Computed values

Calculations on Cs3MnH5 (I4/mcm) with DFT-r2SCAN yield a manganese electric field gradient (V_zz) of -1.21 ×10²¹ V/m², an electric field gradient asymmetry η at the manganese nucleus of 0.00, an abs(C_Q) for Mn of 9.63 MHz and a highest nuclear quadrupole resonance frequency of manganese of 2.89 MHz.
With EAM (force field), we obtain for Pt2AuCu2 (C2/m) a Debye temperature from elastic constants of 243.7 K.
With r2SCAN+rVV10, we obtain for ZrO2 (001) [P4_2/nmc] on top of SrSiO3 (100) [C2/c], fit 2 a work of separation of 0.981 J/m^2, a shortest distance across the interface of 2.17 angstrom and an interface dipole potential of 2.65 eV.
Calculations on ordered YSe1.75S0.25 (P1) with DFT-r2SCAN yield an ε_s of 45.
With r2SCAN+SOC, we obtain for Na2Cr2TiSe6 (C2/m) a magnetocrystalline anisotropy energy per unit volume of 0.035 MJ/m³, a magnetocrystalline anisotropy energy of 0.027 meV per magnetic atom and a magnetic polarization J (spin only) of 0.28 T.
With DFT-r2SCAN, we obtain for Y2TiInN (P4/mmm) a minimum Ti–N interatomic distance of 2.07 angstrom, a minimum Y–N interatomic distance of 2.46 angstrom and a minimum Y–In interatomic distance of 3.22 angstrom.
Calculations on BaAcAg4 (P6/mmm) with DFT-r2SCAN yield a barium electric field gradient (V_zz) of -1.98 ×10²¹ V/m², an electric field gradient asymmetry η at the barium nucleus of 0.00, an abs(C_Q) for Ba of 11.3 MHz, a highest nuclear quadrupole resonance frequency of barium of 5.65 MHz, an actinium electric field gradient (V_zz) of 12.5 ×10²¹ V/m² and an electric field gradient asymmetry η at the actinium nucleus of 0.00.
With rVV10, we obtain for In2Ga2SSe3 (Pm) (-3% equibiaxial strain in (001), other strain components zero) a calculated E_g of 0.6 eV.
Calculations on Pb2H2O2ClBr (P3m1) with DFT-PBEsol yield an E_f of -1.1 eV/atom.
With HSE06+D3(BJ), we obtain for NaHSe (C2/m) (remark: doubtful: it includes the strain energy of another functional's geometry) a relative energy E_rel (reference: P4/nmm structure) of 52.10 meV/atom.
Calculations on Hf2MoAl (P4/mmm) with DFT-r2SCAN yield a spectral position of the reflectivity minimum of 600 nm and a reflectance at the dip minimum of 48 %.
With HSE06+SOC, we obtain for the AlxGa1−xN (x = 0.75)/AlxGa1−xN (x = 0.125) interface, pseudomorphic on AlN(0001) an E_c(Al0.125Ga0.875N) - E_c(Al0.75Ga0.25N) of -0.812 eV, a calculated energy gap of Al0.75Ga0.25N of 5.042 eV and a calculated energy gap of Al0.125Ga0.875N of 3.584 eV.